Computed values

1. C14H20Se4 (P21/c, No. 14): r2SCAN+rVV10 energy above hull 239 meV/atom, cohesive energy 4.28 eV/atom, density 2.13 g/cm³
2. La2SiAt2 (P-3m1, No. 164): r2SCAN+rVV10 energy above hull 7 meV/atom, density 6.20 g/cm³, formation energy with spin-orbit coupling -1.154 eV/atom
3. AcHBr2 (P63/mmc, No. 194): r2SCAN+rVV10 energy above hull 0.0 meV/atom, cohesive energy 4.13 eV/atom, density 5.81 g/cm³, formation energy with spin-orbit coupling -1.845 eV/atom
4. KHgRuBr6 (P312): r2SCAN+rVV10 energy above hull 54 meV/atom, cohesive energy 2.67 eV/atom, density 4.74 g/cm³, formation energy with spin-orbit coupling -0.753 eV/atom
5. copper(II) bromide (C2/m, No. 12): r2SCAN+U+rVV10 energy above hull 0.0 meV/atom, density 4.94 g/cm³; vs experiment: density 4.77 g/cm³ (monoclinic, 298 K)
6. Tl2ReO2F4 (C2/m, No. 12): r2SCAN+rVV10 energy above hull 28 meV/atom, cohesive energy 4.44 eV/atom, density 8.17 g/cm³, formation energy with spin-orbit coupling -1.954 eV/atom
7. ZnNpF6·3H2O (C2/c, No. 15): r2SCAN+U energy above hull 0.0 meV/atom, density 4.72 g/cm³
8. PmDyV2O8 (I-4m2, No. 119): r2SCAN (remark: 4f levels left out) energy above hull 5 meV/atom, density 5.40 g/cm³